ClCo2GaS3 [Cm, No. 8] by DFT-r2SCAN -> cell volume (14 atoms) 291.8 Å³
MgZn2Se3 [I-4m2] by DFT-PBEsol -> unit cell volume 283.3 Å³, number of atoms in the cell 12
Zr2Ti2PbAs (zirconium titanium lead arsenide) [I4mm, No. 107] by MACE-MPA-0 (machine-learned potential) -> unit cell volume 236.2 Å³, number of atoms in the cell 12, volume per atom 19.68 Å³
Sr5Si3 (strontium silicide) [I4/mcm, No. 140] by DFT-r2SCAN -> unit cell volume (32 atoms) 1033 Å³, volume per atom 32.28 Å³
Th3PbSb2 (thorium lead antimonide) [P-3m1, No. 164] by DFT-PBEsol -> unit cell volume 190.3 Å³, number of atoms in the cell 6, volume per atom 31.72 Å³
Hg5Se4Te [P3m1, No. 156] by DFT-PBEsol -> unit cell volume 599.2 Å³, number of atoms in the cell 20
ClCuSSr [P4/nmm, No. 129] by DFT-PBEsol -> cell volume V (8 atoms) 160.7 Å³
BrPZn2 [R3m, No. 160] by PBE+D3(BJ) -> conventional cell volume (hexagonal axes, Z = 3) 279.1 Å³, volume per atom 23.26 Å³
CrAs2 (chromium arsenide) [Pa-3, No. 205] by OFR2 -> cell volume V 218.8 Å³, number of formula units Z 4
Rb2CeZn3F12 (rubidium cerium zinc fluoride) [R-3m, No. 166] by DFT-r2SCAN -> cell volume (hexagonal axes) 825.7 Å³, number of formula units Z 3
Ba4In2Te2S5 [P4/mbm] by DFT-r2SCAN -> volume of the unit cell (Z = 2) 792.2 Å³, volume per atom 30.47 Å³
MnP-type PtSi by MACE-MPA-0 (machine-learned potential) -> cell volume (Z = 4) 121.4 Å³
dhcp La [P63/mmc, No. 194] by revTPSS -> unit cell volume 141.9 Å³, number of atoms in the cell 4, volume per atom 35.48 Å³
L21 Co2GeMn by DFT-HSE06 -> conventional cell volume (Z = 4) 188.3 Å³
VFe2Co [F-43m] by DFT-r2SCAN -> unit cell volume 188.5 Å³, number of atoms in the cell 16
NaLiTiMoO6 [R3] by DFT-PBEsol -> volume of the conventional unit cell (hexagonal axes) 323.6 Å³, number of formula units Z 3, volume per atom 10.79 Å³